Computed values

MgHf2Ni4Al in No. 164; HSE06 (remark: doubtful: it includes the strain energy of another functional's geometry); ΔHf -0.47 eV atom⁻¹
Hg3Zn2Se2Te3 in No. 44; PBEsol; ΔHf -0.29 eV atom⁻¹
MnSnVO6 in No. 13; HSE06+D3; ΔHf -2.00 eV atom⁻¹
CaPdP in No. 26; r2SCAN; ΔHf -1.14 eV atom⁻¹